Calculated properties

[r2SCAN+U+rVV10] Na3Tl3MnI8 in R-3m: abs(m_spin) on Mn (SOC) = 4.67 Bohr magnetons